We ran r2SCAN meta-GGA on tetragonal Pd<sub>12</sub>YLa<sub>3</sub> [No. 123] and found that its real relative permittivity (n² − k²) at 633 nm is 23 and its imaginary part of the dielectric constant at a wavelength of 633 nm is 17.
We ran r2SCAN meta-GGA on monoclinic In<sub>2</sub>AuCa<sub>8</sub> [No. 12] and found that its real relative permittivity (n² − k²) at 633 nm is -6.8 and its imaginary part of the dielectric constant at a wavelength of 633 nm is 11.